DFT results

K2NiF4-type Ca2GeO4 (space group I4/mmm), O vacancy, site 4e at 0 0 0.16 by DD-RSH-CAM (remark: further charges may be stable) → (2+/0) CTL above the VBM 4.29 eV, (2+/0) CTL below the CBM 2.35 eV
Ge7Si25 (space group P1), interstitial H by HSE06 → (1+/1-) CTL above the VBM 0.61 eV, (1+/1-) CTL below the CBM 0.45 eV
Hf3O3N2 (space group Cm), point defect C_O, Wyckoff position 2a (0.17, 0, 0.87) by HSE06 (remark: further charges may be stable) → (4+/3+) CTL above the VBM 0.90 eV, (4+/3+) CTL below the CBM 3.52 eV, (3+/2+) CTL above the VBM 0.98 eV, (3+/2+) CTL below the CBM 3.45 eV, (2+/2-) CTL above the VBM 1.80 eV, (2+/2-) CTL below the CBM 2.62 eV
Al3O3N (space group R-3m), Al vacancy, site 3a at 0 0 0 by HSE06 → (2-/3-) CTL above the VBM 1.77 eV, (2-/3-) CTL below the CBM 4.08 eV
hafnium iodide (space group C2/c), point defect Se_I, Wyckoff site 8f, x = 0.06, y = 0.12, z = 0.62 by HSE06 → (1+/0) CTL above the VBM 0.67 eV, (1+/0) CTL below the CBM 2.20 eV, (0/1-) CTL above the VBM 0.85 eV, (0/1-) CTL below the CBM 2.02 eV
Al6Ge5 (space group R-3c), point defect Sb_Ge, direct coordinates 0 0 0.14, Wyckoff symbol 12c by HSE06 → (1+/0) CTL above the VBM 0.83 eV, (1+/0) CTL below the CBM 0.00 eV
Bi2Al4O9 (space group Pbam), interstitial Al by DD-RSH-CAM (remark: further charges may be stable) → (3+/2+) CTL above the VBM 3.73 eV, (3+/2+) CTL below the CBM 1.49 eV, (2+/1+) CTL above the VBM 3.79 eV, (2+/1+) CTL below the CBM 1.44 eV
zircon-type hafnium(IV) silicate, point defect Al_Si by PBE0 → (1+/0) CTL above the VBM 0.58 eV, (0/1-) CTL above the VBM 1.03 eV
zinc monoxide, N_O–V_O by PBE0 → (2+/1+) CTL above the VBM 0.92 eV, (1+/1-) CTL above the VBM 2.50 eV
CaZnO2 (space group Pna21), point defect La_Ca by HSE06 → (1+/0) CTL above the VBM 3.77 eV, (1+/0) CTL below the CBM 0.07 eV
alpha-quartz silicon(IV) oxide (space group P3221), C_O–P_Si by HSE06 (remark: C_O–P_Si(-1) is lower with its parts further apart; C_O–P_Si(-3) has rearranged away from the named sites; the host may rearrange around C_O–P_Si(-3); C_O–P_Si(-3) may not be converged; at or just beyond a band edge in HSE06) → (1-/3-) CTL above the VBM 7.87 eV
In8As7P (space group F-43m), point defect As_i by HSE06 → (3+/2+) CTL above the VBM 0.09 eV, (3+/2+) CTL below the CBM 0.44 eV, (2+/1+) CTL above the VBM 0.21 eV, (2+/1+) CTL below the CBM 0.32 eV, (1+/0) CTL above the VBM 0.49 eV, (1+/0) CTL below the CBM 0.04 eV